Q: What does PBE+D3 give for InTe in P63/mmc?
A: The volume of the unit cell is 297.6 Å³ and the number of formula units Z is 4.

Task: estimate the PET-MAD-S 1.6 (machine-learned potential) result for bcc Cr.
Answer: volume of the unit cell (2 atoms) 22.89 Å³

Task: estimate the EAM (force field) result for WAl in Fd-3m, #227.
Answer: volume of the unit cell 277.4 Å³, number of atoms in the cell 16 and volume per atom 17.34 Å³

Q: What does DFT-r2SCAN give for NaCa2Nb3N6 in C2/m, #12?
A: The volume of the unit cell is 287.3 Å³ and the number of atoms in the cell is 24.

Task: estimate the r2SCAN+U+rVV10 result for VF4 in C2/c, #15.
Answer: volume of the unit cell (160 atoms) 2093 Å³ and volume per atom 13.08 Å³

Task: estimate the GFN1-xTB (tight binding) result for cubic BAs.
Answer: volume of the unit cell 104.5 Å³, number of atoms in the cell 8 and volume per atom 13.06 Å³

Task: estimate the DFT-r2SCAN result for Mg2P7Br in P-31m, #162.
Answer: volume of the unit cell 578.0 Å³ and number of atoms in the cell 20

Q: What does DFT-r2SCAN give for LiPb2 in P-3m1, #164?
A: The volume of the unit cell is 81.30 Å³, the number of atoms in the cell is 3 and the volume per atom is 27.10 Å³.

Q: What does DFT-r2SCAN give for Cs2PtH2 in I4/mmm, #139?
A: The volume of the unit cell (10 atoms) is 264.7 Å³.

Task: estimate the DFT-r2SCAN result for TiNi2As2 in P-3m1, #164.
Answer: volume of the unit cell 74.67 Å³ and number of atoms in the cell 5

Q: What does r2SCAN+U give for Ac2MgMoO6 in P-1?
A: The volume of the unit cell (10 atoms) is 132.2 Å³ and the volume per atom is 13.22 Å³.

Task: estimate the DFT-r2SCAN result for TiVB2 in Amm2, #38.
Answer: volume of the unit cell 77.84 Å³ and number of atoms in the cell 8

Task: estimate the vdW-DF-cx result for Co4N in Pm-3m.
Answer: volume of the unit cell (5 atoms) 50.38 Å³

Q: What does PET-MAD-S 1.6 (machine-learned potential) give for marcasite-type RuSb2?
A: The volume of the unit cell (Z = 2) is 129.3 Å³.

Task: estimate the r2SCAN+rVV10 result for La2(N2)(CN2) in R-3m, #166.
Answer: volume of the unit cell (hexagonal axes) 346.9 Å³ and number of formula units Z 3

Task: estimate the DFT-r2SCAN result for CsVTeO6 in Ima2, #46.
Answer: volume of the unit cell 512.3 Å³, number of formula units Z 4 and volume per atom 14.23 Å³

Q: What does DFT-r2SCAN give for Ca4Nb2Se9 in P63/m, #176?
A: The volume of the unit cell (30 atoms) is 842.2 Å³.

Task: estimate the DFT-r2SCAN result for Ir2Be2B in P4/nmm, #129.
Answer: volume of the unit cell (10 atoms) 102.1 Å³ and volume per atom 10.21 Å³

Task: estimate the r2SCAN+D3(BJ) result for Zr2HfN3 in Immm, #71.
Answer: volume of the unit cell 141.4 Å³ and number of atoms in the cell 12

Q: What does r2SCAN+rVV10 give for Al3BO6 in Pnma, #62?
A: The volume of the unit cell (Z = 4) is 328.8 Å³.

Q: What does DFT-r2SCAN give for hcp Y in P63/mmc, #194?
A: The volume of the unit cell is 66.94 Å³ and the number of atoms in the cell is 2.

Task: estimate the PET-OMAD-S (machine-learned potential) result for HfZrTi2O8 in Pm, #6.
Answer: volume of the unit cell (12 atoms) 220.2 Å³ and volume per atom 18.35 Å³

Task: estimate the DFT-PBEsol result for GaSb.
Answer: volume of the unit cell (8 atoms) 228.3 Å³

Q: What does optB88-vdW give for Sc5Sn3 in P63/mcm, #193?
A: The volume of the unit cell is 372.0 Å³, the number of atoms in the cell is 16 and the volume per atom is 23.25 Å³.